DFT results

* chalcopyrite CGSe, $\mathrm{V_{Se}}$: HSE06 (2+/0) charge transition level above the VBM 0.23 eV, (2+/0) charge transition level below the CBM 1.19 eV, (0/−) charge transition level above the VBM 1.30 eV, (0/−) charge transition level below the CBM 0.12 eV, (−/2−) charge transition level above the VBM 1.33 eV, (−/2−) charge transition level below the CBM 0.08 eV
* monoclinic BiGeTe$_3$ (space group C2/m), conduction electrons: r²SCAN + spin-orbit coupling (remark: The undoped crystal's own electrons and holes change the coefficient by 10 μV/K or more up to 10²⁰ per cm³ at 300 K, up to 10²⁰ at 600 K and up to 10²⁰ at 900 K, and the second set's often at heavier doping and lower temperature too. Those values hang on the overlap, and on giving electrons and holes the same relaxation time. r2SCAN can close a real gap. HSE06 gives these bands no gap) thermopower at 600 K for a doping level of 1e+21 cm⁻³ -38 μV/K
* hexagonal YGa$_2$(0001) on hexagonal C(0001): r²SCAN+rVV10 ideal work of separation 1.93 J/m^2, shortest distance across the interface 2.65 Å, work function of YGa$_2$ minus that of C -0.85 eV
* hexagonal AlN(10$\bar{1}$0) on 4H SiC(10$\bar{1}$0), lattice match 2: r²SCAN+rVV10 ideal work of separation 2.67 J/m^2, shortest distance across the interface 1.77 Å, interface dipole -0.299 eV
* Sc5Ir4Ag (space group P4/mmm), (100) surface, ending in Ag (out of Ir4Ag) over 5 Sc: r2SCAN E$_{vac}$ − E$_F$ 3.8 eV
* monoclinic rubidium strontium platinum oxide (Rb$_3$Sr$_2$PtO$_6$) (space group C2/m): r2SCAN ΔE$_{hull}$ 62 meV per atom, cohesive energy (E$_{coh}$) 4.11 eV atom⁻¹, ρ 5.80 g/cm³, SOC-corrected formation energy -1.752 eV atom⁻¹
* triclinic copper scandium oxide (Cu$_5$Sc$_5$O$_{13}$) (space group P1): PBEsol+U (remark: signs depend on the cell's orientation) piezoelectric charge coefficient d31 -1.8 pC/N, piezoelectric charge coefficient d32 1.2 pC/N, piezoelectric charge coefficient d33 6.0 pC/N, piezoelectric charge coefficient d34 -12.9 pC/N, piezoelectric charge coefficient d35 8.4 pC/N, piezoelectric charge coefficient d36 2.5 pC/N
* triclinic UCs$_2$I$_4$Br$_2$ (space group P$\bar{1}$): r²SCAN+U ΔE$_f$ -1.6 eV atom⁻¹